Crystal; Symmetry; Method; Result
CoNiSi; Pnma; r²SCAN; conventional cell volume (Z = 4) 126.0 Å³
SnPd2Nb; Fm-3m; MACE-MPA-0 (machine-learned potential); "conventional cell volume 280.1 Å³; number of formula units Z 4"
orthorhombic strontium zirconium oxide; Pnma; r2SCAN+rVV10; "conventional cell volume 275.6 Å³; number of atoms in the cell 20"
In2EuAs2; P6_3/mmc; HSE06; conventional cell volume (10 atoms) 281.1 Å³